We ran r2SCAN+rVV10 on TaBS (R$\bar{3}$m) and found that its energy above hull is 17 meV/atom, its cohesive energy is 6.95 eV/atom, its states at Fermi level is 0.15 per eV per atom, its unenhanced Sommerfeld coefficient is 1.08 mJ/(mol K²), its density is 8.85 g/cm³ and its formation energy with spin-orbit coupling is -1.034 eV/atom. We ran r²SCAN on MgZnAl2 (Pnma) and found that its energy above hull is 67 meV/atom, its cohesive energy is 2.59 eV/atom, its states at Fermi level is 0.31 per eV per atom, its unenhanced Sommerfeld coefficient is 2.92 mJ/(mol K²) and its density is 3.40 g/cm³.